{"formula": "YPtAg", "sg": "Cmcm", "xc": "r²SCAN", "energy of formation [eV/atom]": -0.88}
{"formula": "AuMo3Te3", "sg": "P6_3/m", "xc": "r2SCAN+rVV10", "energy of formation [eV/atom]": -0.11}
{"formula": "Ba7Sr8MgO16", "sg": "C2/m", "case": "no spin", "xc": "r2SCAN0", "energy of formation [eV/atom]": -2.78}
{"formula": "Al3CrS6", "sg": "R3", "xc": "r²SCAN", "energy of formation [eV/atom]": -1.17}
{"formula": "Al2RhO5", "sg": "P4/mmm", "xc": "r²SCAN", "energy of formation [eV/atom]": -2.14}
{"formula": "Ti3Rh4Zn", "sg": "R-3m", "xc": "r²SCAN", "energy of formation [eV/atom]": -0.81}
{"formula": "CuBi", "sg": "Pmma", "xc": "r2SCAN+rVV10", "energy of formation [eV/atom]": 0.08}
{"formula": "trichromium silicide", "sg": "Pm-3n", "xc": "PET-OMATPES (a learned potential that was trained on r2SCAN), at its own relaxed structure and not DFT's", "energy of formation [eV/atom]": -0.34, "measured": "formation enthalpy -30 kcal/mol, or -0.325 eV/atom (298 K)"}
{"formula": "Zr2Pd2LiAg", "sg": "Amm2", "xc": "r²SCAN", "energy of formation [eV/atom]": -0.41}
{"formula": "K3OCl", "sg": "Pnma", "xc": "r2SCAN+rVV10", "energy of formation [eV/atom]": -1.62}
{"formula": "K2HfWO6", "sg": "Fm-3m", "xc": "r²SCAN", "energy of formation [eV/atom]": -2.79}
{"formula": "K5Ba3Bi4Hf4O24", "sg": "P-43m", "xc": "r²SCAN", "energy of formation [eV/atom]": -2.35}